Simulation summary

Compound & Space group & Functional & Real part of the dielectric function at 633 nm & Optical dielectric constant (imaginary part, 633 nm) \\
\hline
Pd3Pt2Zn3 & Immm & DFT (r2SCAN) & -7.9 & 24 \\
YCoGa5 & P4/mmm & DFT (r2SCAN) & 8.9 & 24 \\
Nb5S4 & I4/m & DFT (r2SCAN) & 1.0 & 22 \\
Al3FePd2Ti3 & P-62m, #189 & DFT (r2SCAN) & 4.7 & 23 \\
La6NP2Te3 & C2/m, #12 & r2SCAN+rVV10 & 6.9 & 2.6 \\
YPd6Ga4 & P-6m2 & DFT (r2SCAN) & -4.4 & 17 \\
Au2Ga2La & I4/mmm, #139 & DFT (r2SCAN) & -3.5 & 15 \\
In6GaSn2 & C2/m & DFT (r2SCAN) & -42 & 23 \\
CaPd4Zn2Al & R-3m & DFT (r2SCAN) & -7.7 & 11 \\
Br3Ir2La6Ru & C2/m, #12 & r2SCAN+rVV10 & 6.2 & 9.9 \\
Nb3V8W & P3m1, #156 & DFT (r2SCAN) & 3.9 & 40 \\
La2CuAu3 & Fmmm & DFT (r2SCAN) & -8.5 & 6.9 \\
MgZrNi & Cmcm & DFT (r2SCAN) & -7.5 & 21 \\
In2Pd4Sr & I4/mcm, #140 & DFT (r2SCAN) & -6.8 & 14 \\
Zr2Ta & Cm & DFT (r2SCAN) & -6.0 & 16 \\
Sb2SeSn4Te & Fmm2, #42 & r2SCAN+rVV10 & -15 & 31 \\